First-principles data

Formula; Space group; Method; Result
ZnNi3(P2O7)2; P21/c; r²SCAN+U; "number of 2p electrons per oxygen atom in filled states 5.1; band center ε_2p − E_VBM of occupied O states -3.29 eV"
Pd2PtSn; F-43m; HSE06; calculated band gap 0.0 eV
MnI2; P-3m1; r²SCAN+U+rVV10; absolute local spin moment on Mn including SOC 4.63 μ_B
interface of Ga0.9375Al0.0625N with Ga0.75Al0.25N, strained to Ga0.9375Al0.0625N (0001); -; HSE06 + spin-orbit coupling; "conduction band discontinuity ΔEc (positive if higher in Ga0.75Al0.25N) 0.215 eV; calculated energy gap of Ga0.9375Al0.0625N 3.355 eV; calculated energy gap of Ga0.75Al0.25N 3.709 eV"